Calculated properties

crystal, symmetry, functional, result
cubic ScNi4Pd, "F-43m, #216", PBE, cell volume 311.8 Å³; number of atoms in the cell 24
hafnon (hafnium silicate), -, r2SCAN, conventional cell volume 258.0 Å³; number of atoms in the cell 24
Ba4Sr3MgSn4, Pm, HSE06, cell volume 472.9 Å³; number of atoms in the cell 12
trigonal Ba2Mg14Pt8Cu21, "P-3m1, #164", r2SCAN, unit cell volume 734.8 Å³; number of formula units Z 1